Calculated properties

1. WMgN2 in P2_1/m: r²SCAN conventional cell volume 79.92 Å³, number of atoms in the cell 8
2. Zn2Pt4La3 in C2/m: r²SCAN unit-cell volume 396.9 Å³, number of atoms in the cell 18
3. Ga3PtLa2 in Imm2: GGA-PBEsol cell volume (12 atoms) 273.7 Å³
4. AlAg in P-6m2: GGA-PBEsol unit cell volume 32.45 Å³, number of atoms in the cell 2
5. Cd2Ru2LaB in P4/mmm: PET-MAD-S 1.6 (machine-learned potential) unit cell volume (6 atoms) 109.1 Å³
6. hexagonal LiZnSb in P63mc: r2SCAN+rVV10 volume of the conventional unit cell (6 atoms) 119.7 Å³, volume per atom 19.95 Å³
7. Ag2NaRbSe2 in P-3m1: WC unit cell volume (6 atoms) 148.7 Å³
8. Mo3WN4 in P-3m1: r²SCAN unit cell volume 80.47 Å³, number of formula units Z 1
9. zirconium dioxide in P4_2/nmc: GGA-PBEsol conventional cell volume 66.54 Å³, number of atoms in the cell 6
10. PdBe5 in F-43m: TPSS unit cell volume (Z = 4) 213.9 Å³
11. ordered MoGe0.25Sn0.75 in P-43m: HSE unit-cell volume (8 atoms) 228.1 Å³
12. Mg2Co5Fe in I4/mmm: DFT-LDA unit cell volume (Z = 2) 186.2 Å³
13. MgAg2Te2 in P-3m1: r²SCAN unit-cell volume 126.4 Å³, number of formula units Z 1
14. L12 CdPt3: GGA-PBE volume of the conventional unit cell 65.99 Å³, number of formula units Z 1, volume per atom 16.50 Å³
15. GdI2Cl in C2/m: r2SCAN+rVV10 unit cell volume 652.5 Å³, number of formula units Z 4
16. ArCaSiF6 in F-43m: GGA-PBE unit cell volume (Z = 4) 544.7 Å³